DFT results

Q: What does r2SCAN give for USrRa2O6 [P2_1/c, no. 14]?
A: The formation energy relative to the convex hull is 0.0 meV per atom, the E_coh per atom is 6.01 eV atom⁻¹, the density is 8.04 g/cm^3 and the heat of formation with spin-orbit effects included is -3.311 eV atom⁻¹.

Task: estimate the r²SCAN+rVV10 result for Dy3NTe3 [P21/c] (remark: 4f levels left out).
Answer: formation energy relative to the convex hull 0.0 meV per atom, density 7.54 g/cm^3 and heat of formation with spin-orbit effects included -1.781 eV atom⁻¹

Q: What does r2SCAN give for CdReLaH6 [F-43m, no. 216]?
A: The formation energy relative to the convex hull is 0.0 meV per atom, the E_coh per atom is 3.29 eV atom⁻¹, the density is 7.70 g/cm^3 and the heat of formation with spin-orbit effects included is -0.328 eV atom⁻¹.

Q: What does r²SCAN+rVV10 give for C16H10N2OS [P-1, no. 2]?
A: The formation energy relative to the convex hull is 316 meV per atom, the E_coh per atom is 5.34 eV atom⁻¹ and the density is 1.46 g/cm^3.

Q: What does r²SCAN+U give for PuCrMgO6 [P-31c, no. 163]?
A: The formation energy relative to the convex hull is 254 meV per atom and the density is 6.99 g/cm^3.

Task: estimate the r²SCAN+U result for Cs2RbWF6 [Fm-3m].
Answer: formation energy relative to the convex hull 0.0 meV per atom and density 5.13 g/cm^3

Task: estimate the r2SCAN result for Zn2SrN2 [C2/m, no. 12].
Answer: formation energy relative to the convex hull 32 meV per atom, E_coh per atom 3.26 eV atom⁻¹ and density 6.05 g/cm^3

Q: What does r²SCAN+rVV10 give for VCsOBr4 [C2, no. 5]?
A: The formation energy relative to the convex hull is 30 meV per atom, the E_coh per atom is 3.60 eV atom⁻¹ and the density is 4.12 g/cm^3.

Q: What does r²SCAN+rVV10 give for C16H13ClFN3O2S [P-1, no. 2]?
A: The formation energy relative to the convex hull is 350 meV per atom, the E_coh per atom is 4.96 eV atom⁻¹ and the density is 1.59 g/cm^3.

Task: estimate the r²SCAN+rVV10 result for BaTe4Cl6 [P-1, no. 2].
Answer: formation energy relative to the convex hull 113 meV per atom, E_coh per atom 2.92 eV atom⁻¹, density 3.91 g/cm^3 and heat of formation with spin-orbit effects included -1.088 eV atom⁻¹

Task: estimate the r²SCAN+rVV10 result for Na3Tl3PuBr8 [R-3m].
Answer: formation energy relative to the convex hull 87 meV per atom, E_coh per atom 3.16 eV atom⁻¹, density 5.33 g/cm^3 and heat of formation with spin-orbit effects included -1.376 eV atom⁻¹

Task: estimate the r²SCAN+rVV10 result for HgLiCsBr4 [P2_1/m, no. 11].
Answer: formation energy relative to the convex hull 30 meV per atom, E_coh per atom 2.61 eV atom⁻¹, density 4.89 g/cm^3 and heat of formation with spin-orbit effects included -1.311 eV atom⁻¹

Task: estimate the r2SCAN result for Sr2ZnGe2OS6 [P-421m].
Answer: formation energy relative to the convex hull 0.0 meV per atom, E_coh per atom 4.23 eV atom⁻¹ and density 3.57 g/cm^3
Measurements on it find a density of 3.61 g/cm³ (tetragonal, experimental density).

Task: estimate the r²SCAN+rVV10 result for C9H3BrOS2 [P-1, no. 2].
Answer: formation energy relative to the convex hull 332 meV per atom, E_coh per atom 5.36 eV atom⁻¹ and density 2.10 g/cm^3

Q: What does r²SCAN+U give for PuMgAgCl6 [P-31c, no. 163]?
A: The formation energy relative to the convex hull is 40 meV per atom and the density is 4.21 g/cm^3.

Task: estimate the r²SCAN+rVV10 result for SbNSe [P21/c].
Answer: formation energy relative to the convex hull 95 meV per atom, E_coh per atom 3.51 eV atom⁻¹, density 3.58 g/cm^3 and heat of formation with spin-orbit effects included -0.079 eV atom⁻¹